1. ErZrMn$_{4}$Si$_{4}$ [P4/mmm, No. 123]: r2SCAN (remark: 4f moments left out) net spin moment 0.00 μB/atom
2. PoTe$_{3}$O$_{12}$ [R$\bar{3}$, No. 148]: r2SCAN net spin moment 0.00 μB/atom
3. W$_{7}$Al [P4/mmm, No. 123]: r2SCAN net spin moment 0.00 μB/atom
4. Ti$_{2}$MnCo$_{3}$ [P$\bar{3}$m1, No. 164]: r2SCAN net spin moment 0.99 μB/atom
5. ScCoGa$_{3}$ [Pnma, No. 62]: r2SCAN net spin moment 0.00 μB/atom
6. Mg$_{3}$TiAu$_{4}$ [Pmmm, No. 47]: r2SCAN net spin moment 0.00 μB/atom
7. Rb$_{7}$Mg$_{3}$Os$_{2}$Ta$_{2}$O$_{12}$F$_{9}$ [P4/nmm, No. 129]: r2SCAN net spin moment 0.00 μB/atom
8. Fe$_{4}$Ni$_{2}$GaSn [P$\bar{4}$m2, No. 115]: r2SCAN net spin moment 1.35 μB/atom
9. Sr4FeRuO8 [Cmmm]: r²SCAN+U net spin moment 0.00 μB/atom
10. Ba$_{2}$Hf$_{2}$Si$_{3}$O$_{12}$ [P2$_{1}$2$_{1}$2$_{1}$, No. 19]: r2SCAN net spin moment 0.00 μB/atom
11. KCa$_{11}$Sb$_{6}$ [I4/mmm, No. 139]: r²SCAN+rVV10 net spin moment 0.00 μB/atom
12. BaReCl6 [R-3]: r²SCAN+rVV10 net spin moment 0.00 μB/atom